First-principles data

formula & symmetry & method & remark & result \\
\hline
szomolnokite (FeSO$_4$·H$_2$O) & C2/c, #15 & PBE+D3 & D3 may have made this false & unit cell volume 367.2 Å³; number of atoms in the cell 36; volume per atom 10.20 Å³ \\
Ga$_3$NPAs & P3m1, #156 & DFT-r2SCAN & - & unit cell volume (6 atoms) 109.1 Å³; volume per atom 18.19 Å³ \\
Li$_2$TaPO$_6$ & P4/m, #83 & PET-OMAD-S (machine-learned potential) & - & unit cell volume (10 atoms) 94.89 Å³; volume per atom 9.489 Å³ \\
In4P2AsSb & P3m1 & GFN1-xTB (tight binding) & - & unit cell volume 229.0 Å³; number of formula units Z 1 \\
BaPdGe$_2$ & R-3m, #166 & MS2 & - & unit cell volume (hexagonal axes) 281.9 Å³; number of atoms in the cell 12 \\
Zn$_2$Cd$_3$S$_3$Se$_2$ & Cm, #8 & PET-OMat-S (machine-learned potential) & - & unit cell volume 500.4 Å³; number of formula units Z 2 \\
HfTiHg & P4/nmm, #129 & DFT-r2SCAN & - & unit cell volume 119.4 Å³; number of formula units Z 2; volume per atom 19.89 Å³ \\
Sc$_2$Mn$_2$Ga$_2$C & C2/m, #12 & DFT (LDA) & - & unit cell volume (Z = 2) 192.6 Å³ \\